## Sr-Au-Bi compound SrAuBi (space group P6_3mc)
r2SCAN+rVV10 results
calculated band gap: 0.0 eV

## rubidium thallium cadmium fluoride Rb3Tl3CdF8 (space group R-3m)
HSE results
calculated band gap: 5.0 eV

## lanthanum zinc selenide La2ZnSe4 (space group P2_1/m)
r2SCAN+rVV10 results
calculated band gap: 0.6 eV
measured: La2ZnSe4 (phase not stated): band gap = 1.86 eV

## C10F8 (space group P2_1/c)
r2SCAN+D3(BJ) results
calculated band gap: 3.2 eV